Simulation summary

According to r2SCAN meta-GGA, a dilute Si solute in V8C7 (P4332) has an E_sol(Si) of 2.41 eV, a solution enthalpy ΔH_sol of Si at the solid solubility limit of 3.01 eV and a relaxation volume of the Si solute of -0.6 Å^3.